With HSEsol, we obtain for KAuS2 (P2/c, no. 13) a net moment per formula unit of 0.00 μB. With r2SCAN+rVV10, we obtain for NpH3CPO5 (P-1, no. 2) a total magnetization per formula unit of 0.00 μ_B. Calculations on LaNiAl4 (Cmcm) with r2SCAN meta-GGA yield a total spin moment per formula unit of 0.00 μB. With r2SCAN meta-GGA, we obtain for Mo7Si3 (P-1, no. 2) a total spin moment of 0.00 μB per formula unit. With HISS, we obtain for Fe4AuGeC2 (P-6m2, no. 187) (remark: another spin order may be lower) a magnetic moment of 11.90 μB/formula unit. Calculations on CaCu5-type LaNi5 (P6/mmm, no. 191) with DFT-LDA yield a total spin moment per formula unit of 1.28 μB. With r2SCAN+U, we obtain for Sr4MnTi3O12 (Im-3m, no. 229) a net magnetic moment of 0.00 μB/formula unit. Calculations on Fe3Rh13 (Amm2, no. 38) with r2SCAN meta-GGA yield a net moment per formula unit of 0.00 μB. Calculations on Pd2NiCd (Pmm2, no. 25) with DFT-LDA yield a total spin moment per formula unit of 0.31 μB. Calculations on Ca2NiO4 (Fd-3m, no. 227) with WC (remark: another spin order may be lower) yield a magnetic moment of 3.99 μB/formula unit. With r2SCAN meta-GGA, we obtain for Li2Ac3OsO9 (P-3m1, no. 164) a net magnetic moment of 1.00 μB/formula unit. Calculations on MgNiO2 (R-3m, no. 166) with DFT-LDA (remark: other calculations of this phase find no net moment) yield a magnetic moment per formula unit of 2.0 μB. Calculations on CaNiO2 (R-3m) with r2SCAN+U yield a total magnetic moment per formula unit of 0.00 μB. With r2SCANh, we obtain for NaDyO2 (I41/amd, no. 141) (remark: 4f moments left out) a magnetic moment of 0.00 μB per formula unit. Calculations on MnSe (Cmcm, no. 63) with HSE06 hybrid DFT (remark: not the ground state) yield a total spin moment of 5.00 μB per formula unit. With r2SCAN+D4, we obtain for Hg5Bi2 (R-3m) a total magnetic moment of 0.00 μB/formula unit. Calculations on CuAl2O4 (P42/mcm, no. 132) with r2SCAN+U yield a total magnetic moment per formula unit of 0.00 μB. With r2SCAN0, we obtain for Ba8Zr7TiO24 (Pm-3m, no. 221) a total magnetic moment of 0.00 μB/formula unit. Calculations on Li3AlO3 (P-31m, no. 162) with r2SCAN meta-GGA yield a net magnetic moment of 0.00 μB/formula unit. With r2SCAN meta-GGA, we obtain for CaW4Ru45Os6 (P-6m2, no. 187) a total magnetic moment of 0.00 μB per formula unit. Calculations on Ba2RuTlO6 (Fm-3m, no. 225) with WC (remark: not the ground state) yield a magnetic moment of 3.00 μB per formula unit. Calculations on SrZrFe4 (F-43m, no. 216) with DFT (PBE) (remark: another spin order may be lower) yield a total magnetization per formula unit of 7.46 μ_B. With r2SCAN+U, we obtain for NiRhTaO6 (P42nm, no. 102) a magnetic moment of 0.00 μB per formula unit. Calculations on MgTi3O4 (Pm-3m) with r2SCAN+U yield a total spin moment of 0.00 μB/formula unit. Calculations on KLiO2 (Pmmn, no. 59) with r2SCAN meta-GGA yield a magnetic moment per formula unit of 0.00 μB. Calculations on ScPd2Be2Al (Cmmm, no. 65) with r2SCAN meta-GGA yield a magnetic moment per formula unit of 0.00 μB. Calculations on CsIO3 (Pmn21, no. 31) with r2SCAN+rVV10 yield a total magnetic moment per formula unit of 0.00 μB. With r2SCAN meta-GGA, we obtain for Li3CaCuS3 (R3m, no. 160) a net moment per formula unit of 0.00 μB. With PBE+U, we obtain for Fe2NiAs2O8 (P21/c) a magnetic moment of 0.00 μB/formula unit. With r2SCAN+rVV10, we obtain for Zn2AsI (I-42d, no. 122) a total moment μ_tot of 0.00 μB per formula unit. Calculations on Na3TlPb4 (I4122, no. 98) with r2SCAN meta-GGA yield a magnetic moment of 0.00 μB/formula unit. With DFT (PBEsol), we obtain for PbBiO2F (P2221, no. 17) a net magnetic moment of 0.00 μB/formula unit.